InAl4P4Sb [I-4, tetragonal] / HSE06 / cell volume V (20 atoms): 460.0 Å³
Be4CuIr3 [Im-3m, cubic] / r2SCAN / cell volume V: 168.8 Å³ / number of formula units Z: 2 / volume per atom: 10.55 Å³
rocksalt ZnO / r2SCAN / cell volume V (8 atoms): 78.18 Å³
rock-salt SrSe [Fm-3m] / r2SCAN / cell volume V: 247.4 Å³ / number of atoms in the cell: 8 / volume per atom: 30.92 Å³
MgCaSe2 [Cmcm, orthorhombic] / SevenNet-0+D3(BJ) (machine-learned potential) / cell volume V: 395.9 Å³ / number of atoms in the cell: 16
Au4Ag3Pt [I4/mmm, tetragonal] / r2SCAN / cell volume V: 273.3 Å³ / number of formula units Z: 2
CeCsTe2 [R-3m, rhombohedral] / r2SCAN+rVV10 / cell volume V (hexagonal axes, Z = 3): 505.2 Å³
Zr6MgO12 [R-3, rhombohedral] / r2SCAN+rVV10 / cell volume V (hexagonal axes, 57 atoms): 664.6 Å³ / volume per atom: 11.66 Å³
CdZn3Te4 [Pm] / HSEsol / cell volume V: 235.2 Å³ / number of formula units Z: 1 / volume per atom: 29.40 Å³
Re3Ni [Pm-3m] / r2SCAN / cell volume V (Z = 1): 54.52 Å³
Cu3V [Pmmn, orthorhombic] / LDA / cell volume V (8 atoms): 91.48 Å³
NiPdSi2 [Pmm2, orthorhombic] / MACE-MPA-0 (machine-learned potential) / cell volume V (Z = 1): 51.50 Å³
WSeS [Pm] / vdW-DF3-opt2 / cell volume V (Z = 8): 461.5 Å³ / volume per atom: 19.23 Å³
Ti3W5 [Pm, monoclinic] / EAM (force field) / cell volume V: 136.5 Å³ / number of atoms in the cell: 8
Pb5GeSi2 [Cm, monoclinic] / PBE / cell volume V (16 atoms): 554.4 Å³
Co3V4O6F6 [C2] / PBE+U / cell volume V (38 atoms): 524.0 Å³ / volume per atom: 13.79 Å³
In2ZnCu2Se5 [Cm, monoclinic] / PBEsol / cell volume V: 474.8 Å³ / number of atoms in the cell: 20
Ti2HfC2Sb2 [R-3m, rhombohedral] / r2SCAN / cell volume V (hexagonal axes): 367.7 Å³ / number of formula units Z: 3
Pd5Se [C2/m, monoclinic] / r2SCAN / cell volume V: 184.8 Å³ / number of atoms in the cell: 12 / volume per atom: 15.40 Å³
CVMo [P2/m, monoclinic] / PET-OMat-S (machine-learned potential) / cell volume V: 70.74 Å³ / number of formula units Z: 2
TlLiTe [P63/mmc, hexagonal] / r2SCAN+rVV10 / cell volume V: 173.5 Å³ / number of atoms in the cell: 6
ReSSe [Cm, monoclinic] / rev-vdW-DF2 / cell volume V (18 atoms): 344.5 Å³
HfWO4 [Pc] / MACE-MPA-0 (machine-learned potential) / cell volume V: 140.8 Å³ / number of formula units Z: 2
CuSbCl4 [C2/m, monoclinic] / PBE+D3(BJ) / cell volume V (12 atoms): 296.9 Å³
HfNbZn6 [P4/mmm] / TPSS / cell volume V: 121.5 Å³ / number of formula units Z: 1
Ga5NPAs3 [Cm, monoclinic] / r2SCAN / cell volume V (20 atoms): 391.0 Å³ / volume per atom: 19.55 Å³
Cd6Mn [Cmcm, orthorhombic] / r2SCAN / cell volume V: 598.4 Å³ / number of formula units Z: 4
Nb3Ta4 [P6/mmm, hexagonal] / r2SCAN / cell volume V: 129.1 Å³ / number of atoms in the cell: 7
CuCo [P63/mmc, hexagonal] / PBEsol / cell volume V (4 atoms): 43.41 Å³
Bi4Pb7Se13 [C2/m, monoclinic] / GFN1-xTB (tight binding) / cell volume V: 1252 Å³ / number of atoms in the cell: 48 / volume per atom: 26.09 Å³
B1 InN / PBEsol / cell volume V (Z = 4): 100.4 Å³
NbWS2Te2 [P3m1] / PBE+D3(BJ) / cell volume V (6 atoms): 127.8 Å³